Simulation summary

HgKRbBr$_{4}$ in Cmcm / DFT-r2SCAN / cell volume V: 1154 Å³ / number of formula units Z: 4
CsSbP$_{2}$O$_{8}$ in P$\bar{3}$ / DFT-r2SCAN / unit cell volume: 188.9 Å³ / number of formula units Z: 1
GaB$_{3}$As$_{4}$ in P$\bar{4}$3m / PET-OMAD-S (machine-learned potential) / cell volume V (Z = 1): 125.6 Å³
Zn$_{4}$Hg$_{3}$CdSe$_{8}$ in P3m1 / Stillinger-Weber (force field) / volume of the conventional unit cell: 403.7 Å³ / number of formula units Z: 1
Lu$_{3}$H$_{2}$O$_{3}$F in Imm2 / r2SCAN+rVV10 / volume of the unit cell: 208.3 Å³ / number of atoms in the cell: 18
Pd$_{6}$Pt$_{3}$Al$_{2}$Li in C2/m / r2SCAN+SOC / unit cell volume (Z = 2): 347.5 Å³
cobalt monoaluminide in P2$_{1}$3 / MACE-MPA-0 (machine-learned potential) / cell volume: 96.64 Å³ / number of atoms in the cell: 8 / volume per atom: 12.08 Å³
Sc3Ru2Cu in P4/mmm / DFT-PBEsol / unit cell volume (6 atoms): 96.61 Å³
Ta2AlC MAX phase in P63/mmc / HSE12s+SOC / volume of the conventional unit cell: 113.4 Å³ / number of formula units Z: 2 / volume per atom: 14.18 Å³
NbVS$_{4}$ in P2$_{1}$/c / DFT-PBEsol / unit cell volume (Z = 2): 207.2 Å³
CoFeZr in Imma / DFT-PBEsol (remark: doubtful: it relaxed to a cell whose proportions differ from the given one's by over 8%) / cell volume V: 161.6 Å³ / number of atoms in the cell: 12
iodine(I) chloride in P2$_{1}$/c / rev-vdW-DF2 / volume of the conventional unit cell: 534.9 Å³ / number of formula units Z: 8 / volume per atom: 33.43 Å³
Cu$_{2}$CaS$_{2}$ in P$\bar{3}$m1 / DFT-PBEsol / cell volume V: 82.56 Å³ / number of atoms in the cell: 5
Hg$_{2}$SnZn$_{3}$S$_{6}$ in P1 / DFT-r2SCAN / unit-cell volume: 281.3 Å³ / number of atoms in the cell: 12
Hg3Tl4 in I-43d / r2SCAN+rVV10 / conventional cell volume (28 atoms): 787.1 Å³ / volume per atom: 28.11 Å³
AuBiF$_{6}$ in Fm$\bar{3}$m / DFT-PBEsol / unit cell volume: 649.8 Å³ / number of atoms in the cell: 32
Mg4TbNi in P-62m / DFT-PBE / conventional cell volume: 383.8 Å³ / number of atoms in the cell: 18
RhTiCoSe$_{4}$ in Cm / DFT-PBEsol / unit cell volume: 238.3 Å³ / number of formula units Z: 2
Nb$_{2}$Al in P6$_{3}$/mmc / PW91 / cell volume V (6 atoms): 103.9 Å³
SiS$_{2}$F$_{12}$ in R$\bar{3}$ / r2SCAN+rVV10 / unit cell volume (hexagonal axes): 616.0 Å³ / number of formula units Z: 3
AlCu$_{5}$O$_{4}$ in P$\bar{1}$ / DFT-r2SCAN / unit-cell volume (Z = 8): 850.4 Å³ / volume per atom: 10.63 Å³
CaTaVO6 in Cm / DFT-r2SCAN / cell volume (18 atoms): 234.2 Å³
L10 PtPd / PET-OMAD-S (machine-learned potential) / volume of the unit cell (2 atoms): 29.42 Å³
In$_{4}$SbAs$_{3}$ in P$\bar{4}$3m / DFT-PBE / volume of the conventional unit cell: 250.5 Å³ / number of formula units Z: 1 / volume per atom: 31.32 Å³